TaWS2Se2 [P3m1] by PBE+D3(BJ) → cell volume 115.8 Å³, number of atoms in the cell 6